Calculated properties

K2HOBr (P21/m), (010) surface, 6.3 Å film
functional: DFT-HSE06
film thickness (nucleus to nucleus): 5.313 Å
smallest interatomic separation: 0.956 Å